{"compound": "m-HfO₂", "system": "carbon–calcium defect pair (C_O–Ca_Hf)", "method": "r²SCAN", "metastable (2+/3+) triple donor level above the valence band [eV]": 0.98, "metastable (2−/−) double acceptor level above the valence band [eV]": 3.01, "metastable (3−/2−) triple acceptor level above the valence band [eV]": 2.80}
{"compound": "rutile O₂Sn", "space_group": "P4₂/mnm, No. 136", "system": "vacancy–vacancy defect pair (V_O–V_O)", "method": "HSE", "metastable (2+/3+) triple donor level above the valence band [eV]": 0.62, "metastable (2+/3+) triple donor level below the conduction band [eV]": 2.22}
{"compound": "monoclinic O₂Zr", "space_group": "P2₁/c, No. 14", "system": "tantalum–oxygen defect pair (Ta_Zr–Oᵢ)", "method": "HSE", "remark": "Ta_Zr–O_i(+1) is lower with its parts further apart", "metastable (0/+) donor level above the valence band [eV]": 2.45, "metastable (0/+) donor level below the conduction band [eV]": 2.76}
{"compound": "corundum (Al₂O₃)", "system": "germanium–oxygen defect pair (Ge_Al–Oᵢ)", "method": "HSE", "metastable (0/+) donor level above the valence band [eV]": 4.10, "metastable (0/+) donor level below the conduction band [eV]": 4.00, "metastable (−/0) acceptor level above the valence band [eV]": 3.35, "metastable (−/0) acceptor level below the conduction band [eV]": 4.75, "metastable (2−/−) double acceptor level above the valence band [eV]": 6.04, "metastable (2−/−) double acceptor level below the conduction band [eV]": 2.07}
{"compound": "cubic In₂O₃", "system": "zinc–vacancy defect pair (Zn_In–V_In)", "method": "r²SCAN", "remark": "Zn_In–v_In(-4) may not be converged", "metastable (4−/3−) transition level above the valence band [eV]": 1.88}
{"compound": "wurtzite GaN", "space_group": "P6₃mc, No. 186", "system": "silicon–vacancy defect pair (Si_Ga–V_N)", "method": "HSE", "remark": "Si_Ga–v_N(+4) may not be converged", "metastable (3+/4+) transition level above the valence band [eV]": 0.50, "metastable (3+/4+) transition level below the conduction band [eV]": 2.69}